orthorhombic CaBi2Ta2O9, start: r²SCAN by G₀W₀@r2SCAN -> lowest direct QP gap from one-shot GW starting from r2SCAN 4.74 eV, G₀W₀/r²SCAN gap difference E_g(direct) − E_g(fundamental) 0.03 eV
Tl4As2S5 (Cm), start: r²SCAN by G₀W₀@r2SCAN -> lowest direct QP gap from one-shot GW starting from r2SCAN 2.11 eV, G₀W₀/r²SCAN gap difference E_g(direct) − E_g(fundamental) 0.29 eV
BeSiSb2 (I-42d), start: r²SCAN by G₀W₀@r2SCAN -> lowest direct QP gap from one-shot GW starting from r2SCAN 1.53 eV, G₀W₀/r²SCAN gap difference E_g(direct) − E_g(fundamental) 0.40 eV